First-principles data

Calculations on Nb2BN (space group Cmcm) with r2SCAN with the coupling to phonons yield a Sommerfeld coefficient γ in r2SCAN, with any correction for spin-orbit coupling of 4.22 mJ/(mol K²).